Computed values

SnLa3Si (0 1 0) (Cmmm)
functional: r²SCAN
work function φ: 2.75 eV

Ru2VZr (P4/mmm)
functional: PET-OMat-S (machine-learned potential)
elastic tensor component C44: 46.72 GPa
Poisson's ratio (Hill): 0.368
longitudinal sound speed in the polycrystalline material: 5.454 km/s
transverse elastic wave velocity in the polycrystal: 2.496 km/s
Debye temperature from elastic constants: 335.3 K

NaCsS (P4/nmm)
functional: r2SCAN+rVV10
Cs c-axis RMS displacement at 298 K: 0.145 angstrom
rms vibrational amplitude of cesium in a direction perpendicular to c at 298 K: 0.151 angstrom
Na c-axis RMS displacement at 298 K: 0.142 angstrom
rms vibrational amplitude of sodium in a direction perpendicular to c at 298 K: 0.132 angstrom
S c-axis RMS displacement at 298 K: 0.131 angstrom
rms vibrational amplitude of sulfur in a direction perpendicular to c at 298 K: 0.120 angstrom

CoTa5 (1 0 0) (C2/m), 4.8 Å thick
functional: r²SCAN
spin polarization around the Fermi energy: 3.86 %
maximum local spin moment: 1.538 μ_B